Computed values

r2SCAN run on orthorhombic BaCaSn (Pnma) finished: frequency of the strongest IR mode = 75 cm^-1, intensity of the strongest IR band = 143 km/mol, total IR intensity = 762 km/mol, ω_LO,max = 178 cm^-1
r2SCAN+rVV10 and r2SCAN run on monoclinic La₄N₂Se₂Te (C2/m) finished: frequency of the strongest IR mode = 436 cm^-1, intensity of the strongest IR band = 3108 km/mol, total IR intensity = 8716 km/mol, ω_LO,max = 571 cm^-1
r2SCAN run on trigonal BaBi₂O₆ (P3̄1m) finished: frequency of the strongest IR mode = 434 cm^-1, intensity of the strongest IR band = 2965 km/mol, total IR intensity = 5366 km/mol, ω_LO,max = 572 cm^-1
r2SCAN+rVV10 and r2SCAN run on Li2TeO3 (C2/c) finished: frequency of the strongest IR mode = 716 cm^-1, intensity of the strongest IR band = 606 km/mol, total IR intensity = 2988 km/mol, ω_LO,max = 817 cm^-1
r2SCAN run on Ba5Zn2(BO3)4F2 (C2/c) finished: frequency of the strongest IR mode = 1197 cm^-1, intensity of the strongest IR band = 4007 km/mol, total IR intensity = 15496 km/mol, ω_LO,max = 1373 cm^-1
r2SCAN+U and HSE06 run on Rb2NaMnO4 (P21/m) finished: frequency of the strongest IR mode = 751 cm^-1, intensity of the strongest IR band = 802 km/mol, total IR intensity = 3112 km/mol, ω_LO,max = 861 cm^-1
r2SCAN and HSE06 run on Cu2(PO4)F (C2/c) finished: frequency of the strongest IR mode = 1069 cm^-1, intensity of the strongest IR band = 898 km/mol, total IR intensity = 5262 km/mol, ω_LO,max = 1159 cm^-1
r2SCAN+rVV10 and r2SCAN run on Cd2TeSe (P3m1) finished: frequency of the strongest IR mode = 157 cm^-1, intensity of the strongest IR band = 182 km/mol, total IR intensity = 555 km/mol, ω_LO,max = 196 cm^-1; vs expt.: CdSe0.5Te0.5 (alloy, wurtzite, P63mc): zone-centre LO phonon 157 cm⁻¹ (single crystal, 300 K, CdTe-like mode, average of A1 and E1, far-infrared reflectivity)
r2SCAN+U and HSE06 run on orthorhombic O₄SnV (Cmmm) finished: frequency of the strongest IR mode = 342 cm^-1, intensity of the strongest IR band = 2677 km/mol, total IR intensity = 8829 km/mol, ω_LO,max = 854 cm^-1
r2SCAN+U and HSE06 run on triclinic BaMn₂O₁₄P₄ (P1̄) finished: frequency of the strongest IR mode = 962 cm^-1, intensity of the strongest IR band = 3458 km/mol, total IR intensity = 18384 km/mol, ω_LO,max = 1301 cm^-1
r2SCAN run on wolframite-type InVO4 (P2/c) finished: frequency of the strongest IR mode = 670 cm^-1, intensity of the strongest IR band = 2040 km/mol, total IR intensity = 8389 km/mol, ω_LO,max = 864 cm^-1
r2SCAN+U and HSE06 run on monoclinic BFeH₂O₁₀P₂Sr (C2/c) finished: frequency of the strongest IR mode = 3187 cm^-1, intensity of the strongest IR band = 2929 km/mol, total IR intensity = 16922 km/mol, ω_LO,max = 3233 cm^-1
r2SCAN run on cubic F₁₂In₂Li₃Na₃ (Ia3̄d) finished: frequency of the strongest IR mode = 480 cm^-1, intensity of the strongest IR band = 1886 km/mol, total IR intensity = 4234 km/mol, ω_LO,max = 597 cm^-1
r2SCAN run on Li3AlSiO5 (Pna21) finished: frequency of the strongest IR mode = 833 cm^-1, intensity of the strongest IR band = 609 km/mol, total IR intensity = 5746 km/mol, ω_LO,max = 1096 cm^-1
r2SCAN+rVV10 and PBEsol+U run on rhombohedral Bi₆MnSe₁₀ (R3̄m) finished: frequency of the strongest IR mode = 84 cm^-1, intensity of the strongest IR band = 4148 km/mol, total IR intensity = 7581 km/mol, ω_LO,max = 186 cm^-1
r2SCAN run on AgTi2(PO4)3 (R-3c) finished: frequency of the strongest IR mode = 984 cm^-1, intensity of the strongest IR band = 9571 km/mol, total IR intensity = 29437 km/mol, ω_LO,max = 1242 cm^-1
r2SCAN run on monoclinic sodium aluminum molybdate (C2/c) finished: frequency of the strongest IR mode = 895 cm^-1, intensity of the strongest IR band = 1595 km/mol, total IR intensity = 9154 km/mol, ω_LO,max = 1012 cm^-1
r2SCAN and HSE06 run on monoclinic AgCu₂F₆ (P2₁/c) finished: frequency of the strongest IR mode = 477 cm^-1, intensity of the strongest IR band = 631 km/mol, total IR intensity = 2050 km/mol, ω_LO,max = 598 cm^-1
r2SCAN run on rhombohedral B₆O₁₈SnSr₇ (R3̄) finished: frequency of the strongest IR mode = 1175 cm^-1, intensity of the strongest IR band = 6248 km/mol, total IR intensity = 22357 km/mol, ω_LO,max = 1375 cm^-1
r2SCAN run on rhombohedral B₂HfO₆Sn (R3̄) finished: frequency of the strongest IR mode = 1214 cm^-1, intensity of the strongest IR band = 7190 km/mol, total IR intensity = 12047 km/mol, ω_LO,max = 1364 cm^-1
r2SCAN+rVV10 and r2SCAN run on tetragonal Cd₂MgSe₄Zn (I4̄) finished: frequency of the strongest IR mode = 283 cm^-1, intensity of the strongest IR band = 410 km/mol, total IR intensity = 1528 km/mol, ω_LO,max = 313 cm^-1
r2SCAN+rVV10 and r2SCAN run on monoclinic Ba₂CaSnTe₄ (P2/m) finished: frequency of the strongest IR mode = 96 cm^-1, intensity of the strongest IR band = 346 km/mol, total IR intensity = 1874 km/mol, ω_LO,max = 187 cm^-1
r2SCAN run on orthorhombic perovskite barium hafnium sulfide finished: frequency of the strongest IR mode = 116 cm^-1, intensity of the strongest IR band = 691 km/mol, total IR intensity = 4805 km/mol, ω_LO,max = 384 cm^-1
r2SCAN run on Mg3CrN4 (Pmn21) finished: frequency of the strongest IR mode = 710 cm^-1, intensity of the strongest IR band = 2281 km/mol, total IR intensity = 8605 km/mol, ω_LO,max = 905 cm^-1
r2SCAN run on triclinic BrF₃RbSb (P1̄) finished: frequency of the strongest IR mode = 459 cm^-1, intensity of the strongest IR band = 357 km/mol, total IR intensity = 1367 km/mol, ω_LO,max = 562 cm^-1
r2SCAN run on orthorhombic CaGaLaO₄ (Pnma) finished: frequency of the strongest IR mode = 315 cm^-1, intensity of the strongest IR band = 886 km/mol, total IR intensity = 4966 km/mol, ω_LO,max = 709 cm^-1
r2SCAN run on orthorhombic Na₂O₆Si₂Zn (Fdd2) finished: frequency of the strongest IR mode = 899 cm^-1, intensity of the strongest IR band = 653 km/mol, total IR intensity = 6142 km/mol, ω_LO,max = 1093 cm^-1
r2SCAN run on monoclinic potassium fluoroselenite (P2₁/m) finished: frequency of the strongest IR mode = 864 cm^-1, intensity of the strongest IR band = 505 km/mol, total IR intensity = 1350 km/mol, ω_LO,max = 926 cm^-1
r2SCAN run on Ca2Si (Fm-3m) finished: frequency of the strongest IR mode = 227 cm^-1, intensity of the strongest IR band = 1789 km/mol, total IR intensity = 1789 km/mol, ω_LO,max = 292 cm^-1
r2SCAN run on monoclinic Lu₂O₇Zr₂ (C2/m) finished: frequency of the strongest IR mode = 504 cm^-1, intensity of the strongest IR band = 2287 km/mol, total IR intensity = 10979 km/mol, ω_LO,max = 936 cm^-1
r2SCAN+rVV10 and r2SCAN run on tetragonal Ba₄Hf₃S₁₀ (I4/mmm) finished: frequency of the strongest IR mode = 86 cm^-1, intensity of the strongest IR band = 4192 km/mol, total IR intensity = 14899 km/mol, ω_LO,max = 421 cm^-1
r2SCAN+rVV10 and r2SCAN run on trigonal MoSe₄W (P3̄m1) finished: frequency of the strongest IR mode = 287 cm^-1, intensity of the strongest IR band = 85.6 km/mol, total IR intensity = 125 km/mol, ω_LO,max = 355 cm^-1